Compound & Symmetry & Case & Functional & Result \\
\hline
Ba₂RbS₅U & Immm & - & r²SCAN+rVV10 & magnitude of the U spin magnetic moment with spin-orbit coupling 1.07 μB \\
ErMo(CN)₈·4H₂O & P4/nmm & - & r²SCAN+rVV10 & n-type DOS effective mass 10 m₀; effective density of states in the conduction band at 300 K 8.1e+20 cm⁻³; energy of the next same-spin conduction band above the lowest conduction band 2.44 eV; hole effective mass m_h* 20 m₀; hole DOS mass m_dh 11 m₀; effective density of states in the valence band at 300 K 8.6e+20 cm⁻³ \\
AsCo₂Ge & P2₁/c & - & r²SCAN & CIE 1976 lightness 74; colour parameter a* 3; b* 5; colour coordinate C* (CIELAB) 6 \\
CaHfLa₂O₆ & R3 & - & r²SCAN & theoretical smallest direct gap 5.16 eV; theoretical electronic band gap E_g with SOC included 5.08 eV \\
Br₄Fr₂Tl & I4/mmm & - & r²SCAN+rVV10 & reflectance at 450 nm 7 %; reflectance at 550 nm 11 %; reflectance at 633 nm 10 %; reflectance at 650 nm 10 % \\
Tutton salt Rb₂Mg(SO₄)₂·6H₂O & - & - & r²SCAN & zz component of the Rb electric-field-gradient tensor in its principal axis system 1.39 ×10²¹ V/m²; electric field gradient asymmetry η at the rubidium nucleus 0.94; unsigned quadrupole coupling constant (QCC) of Rb 4.49 MHz; position of the highest-frequency peak in the rubidium NQR spectrum 2.55 MHz; zz component of the Mg electric-field-gradient tensor in its principal axis system -0.97 ×10²¹ V/m²; electric field gradient asymmetry η at the magnesium nucleus 0.50 \\
HfO₄Si & I4₁/amd & Y_Hf–Y_Hf complex & r²SCAN & (0/-1) defect level above the top of the valence band 0.11 eV; (-1/-2) defect level above the top of the valence band 0.37 eV \\
SnTaV & Imma & - & DFT-LDA & near-Fermi-level density of states (DOS, window half-width ≈ 0.2 eV) 0.758 states/eV per atom \\
AgCaS₃Y & C2/m & - & r²SCAN & elastic stiffness C46 1.0 GPa \\
TaPdB & Cmcm & - & r²SCAN & avg. Bader charge (Ta) 1.56 e; avg. Bader charge (Pd) -0.63 e; avg. Bader charge (B) -0.93 e \\
AgBiSr & P4/nmm & (001) surface plane, 15.0 Å film & HSE03 & vacuum work function 2.60 eV \\
YTiIr2Al & I-4m2 & - & r²SCAN & mean atoms-in-molecules (AIM) basin volume for Y 15.2 Å3; mean atoms-in-molecules (AIM) basin volume for Ti 10.2 Å3; mean atoms-in-molecules (AIM) basin volume for Ir 30.0 Å3; mean atoms-in-molecules (AIM) basin volume for Al 6.7 Å3 \\